Q: What does DFT (PBEsol) give for Sc2InYN4 in R-3m?
A: The lowest optical phonon at the zone centre (negative if imaginary) is 95.80 cm⁻¹, the mean lattice thermal conductivity at 300 K is 9.424 W/(m K), the lattice thermal conductivity across the c axis at 300 K is 10.85 W/(m K), the lattice thermal conductivity along the c axis at 300 K is 6.580 W/(m K) and the mean lattice thermal conductivity at 300 K with a single isotope of each element is 9.428 W/(m K).

Q: What does PBEsol, Reuss's bound at 300 K give for LaRuPO in P4/nmm, tetragonal?
A: The Reuss bulk modulus at 300 K by PBEsol is 106 GPa.

Q: What does WC give for WMoN in R3m, rhombohedral?
A: The calculated band gap is 0.00 eV.

Q: What does r2SCAN meta-GGA give for SrSn2As2 in P-3m1, trigonal?
A: The density is 5.27 g/cm³, the energy above competing phases is 38 meV/atom and the cohesive energy is 3.41 eV/atom.

Q: What does r2SCAN meta-GGA give for Mg2PtSi in P63/mmc, hexagonal?
A: The width of the hyperbolic range of photon energy is 0.36 eV, the chroma C* is 3, the lightness L* is 75, the redness a* is -2, the yellowness b* is 3 and the least plasma energy over polarisations is 2.37 eV.

Q: What does r2SCAN+rVV10 give for Ruddlesden-Popper Ba2SnO4 in I4/mmm, tetragonal?
A: The calculated Kane energy of the transition across the least direct gap is 2.35 eV.

Task: estimate the HSE06 hybrid DFT result for K2TlCl3 in P4/mmm, tetragonal.
Answer: calculated least direct gap 4.97 eV and calculated band gap with spin-orbit coupling 4.06 eV

Task: estimate the DFT (PBEsol) result for TiRhP in Pnma, orthorhombic.
Answer: density 7.49 g/cm³ and states at Fermi level 0.17 per eV per atom

Task: estimate the r2SCAN meta-GGA result for orthorhombic-II HfO2.
Answer: electronic permittivity by r2SCAN 5.32
Experimentally, HfO2 (phase not stated) has an electronic permittivity of 4 (refractive index squared).

Q: What does r2SCAN meta-GGA give for CsGaCl4 in I-4, tetragonal?
A: The electronic permittivity by r2SCAN is 2.72.

Task: estimate the r2SCAN meta-GGA result for GdMoO3 in Pnma, orthorhombic.
Answer: magnetic moment 0.00 μB/atom

Task: estimate the r2SCAN meta-GGA result for CeCoPt4Si in P4/mmm, tetragonal.
Answer: volume 16.2 Å³/atom